Ba2VO4 (P21/c) by r²SCAN+U -> dν/dP of the highest-wavenumber mode 6.8 cm-1/GPa, −∂ln ν/∂ln V for the topmost phonon mode 0.60, minimum of −∂ln ωi/∂ln V over modes with ωi ≥ 50 cm-1 -0.03, volumetric elastic modulus 67 GPa
BaZr2F10 (C2/c) by r2SCAN -> dν/dP of the highest-wavenumber mode 5.0 cm-1/GPa, −∂ln ν/∂ln V for the topmost phonon mode 0.32, minimum of −∂ln ωi/∂ln V over modes with ωi ≥ 50 cm-1 -1.1, volumetric elastic modulus 39 GPa